Compound & Space group & Theory & Average QTAIM atomic volume of Y [Å3] & Average QTAIM atomic volume of Fe [Å3] & Average QTAIM atomic volume of Sb [Å3] & Average QTAIM atomic volume of O [Å3] \\
\hline
YFeSbO$_{6}$ & P312 & r2SCAN+U & 12.9 & 6.9 & 8.8 & 13.8 \\